First-principles data

| crystal | symmetry | system | method | remark | result |
|---|---|---|---|---|---|
| ordered MoSe0.5S1.5 | P21/m | (001) slab | r²SCAN+rVV10 | - | surface energy 0.19 J/m2 |
| Sn3Ir2 | C2/c | - | r2SCAN | - | states at Fermi level with spin-orbit coupling 0.34 per eV per atom |
| gallium(III) antimonide | - | Te_Sb-Va_Ga pair | HSE06 | - | binding energy (positive if they attract) (Te_Sb(+1) + v_Ga(-1) → Te_Sb–v_Ga(0)) 0.71 eV; binding energy (positive if they attract) (Te_Sb(+1) + v_Ga(-2) → Te_Sb–v_Ga(-1)) 0.93 eV; binding energy (positive if they attract) (Te_Sb(+1) + v_Ga(-3) → Te_Sb–v_Ga(-2)) 1.08 eV |
| monostrontium ruthenate | C2/m | at 300 K | r2SCAN | - | frequency below which heat is carried in 100 nm grains (50%) 116 cm-1; frequency below which heat is carried in 100 nm grains (90%) 282 cm-1 |
| Cs3LaCl6 | C2/c | - | r²SCAN+rVV10 | - | mean Bader basin volume (Cs) 38.5 Å³; mean Bader basin volume (La) 20.6 Å³; mean Bader basin volume (Cl) 36.1 Å³ |
| ZnCu2GeSe2S2 | Pmn21 | - | HSE06 + spin-orbit coupling | - | undoped carriers of each sign (900 K) 4e+15 per cm³ |
| BiSb2O6 | C2/c | - | r2SCAN | - | volume 13.1 Å³/atom |
| NiCoAu2Ca2P4 | C222 | - | HISS | doubtful: the cell isn't fully relaxed | net magnetic moment 0.18 μB/atom |